{"formula": "orthorhombic Ga2Cu3Ba", "sg": "Cmcm, no. 63", "xc": "DFT (r2SCAN)", "energy above the hull (EAH) [meV atom⁻¹]": 42, "atomization energy per atom [eV/atom]": 3.48, "DOS at EF [per eV per atom]": 0.44, "bare Sommerfeld coefficient [mJ/(mol K²)]": 6.24, "ρ_calc [g/cc]": 7.03}